Calculated properties

Formula & Symmetry & Functional & Result \\
\hline
ZnPuO₄ & Pnc2, #30 & r²SCAN+U & magnetic moment at the Pu site 1.89 μB \\
FeNiPt₂ & P4/mmm, #123 & r²SCAN & magnetic moment at the Fe site 3.48 μB; magnetic moment at the Ni site 0.98 μB; magnetic moment at the Pt site 0.44 μB \\
Ni2PuO6 & Pnnm & r²SCAN+U & magnetic moment at the Ni site 1.42 μB; magnetic moment at the Pu site 1.41 μB \\
CePdP & P6₃/mmc, #194 & r²SCAN & magnetic moment at the Ce site 0.99 μB; magnetic moment at the Pd site -0.03 μB \\
PuC10O2N2H10Cl4 & P-1 & r²SCAN+rVV10 & magnetic moment at the Pu site 1.62 μB; magnetic moment at the O site -0.10 μB \\
Ge₃VCl₉ & Cc, #9 & r²SCAN+U+rVV10 & magnetic moment at the V site 1.68 μB \\
Cs₃UCl₈ & P6₃mc, #186 & r²SCAN+U & magnetic moment at the U site 1.11 μB \\
Chevrel-phase SrMo₆S₈ & - & r²SCAN & magnetic moment at the Mo site 0.16 μB \\
GdLu(PO₄)₂ & I4̄m2, #119 & r²SCAN & magnetic moment at the Gd site 6.87 μB \\
ZrCo₂Ni & P4/mmm, #123 & r²SCAN & magnetic moment at the Zr site -0.27 μB; magnetic moment at the Co site 1.29 μB; magnetic moment at the Ni site -0.05 μB \\
Mg₃₀CrTiO₃₂ & P4/mmm, #123 & r²SCAN+U & magnetic moment at the Cr site 3.17 μB; magnetic moment at the Ti site -1.35 μB \\
HfZrFeCu & F4̄3m, #216 & r²SCAN & magnetic moment at the Hf site -0.31 μB; magnetic moment at the Zr site -0.36 μB; magnetic moment at the Fe site 1.66 μB; magnetic moment at the Cu site -0.07 μB \\
USnTe₄ & Cmc2₁, #36 & r²SCAN+rVV10 & magnetic moment at the U site 2.14 μB \\
Eu₂MgTcO₆ & C2/m, #12 & r²SCAN & magnetic moment at the Eu site 6.28 μB; magnetic moment at the Tc site 1.25 μB \\
Y2NiRuO6 & P21/c & r²SCAN+U & magnetic moment at the Ni site 1.64 μB; magnetic moment at the Ru site -1.07 μB \\
Fe₄NiIr & P2₁/m, #11 & r²SCAN & magnetic moment at the Ni site 0.95 μB; magnetic moment at the Ir site 0.70 μB \\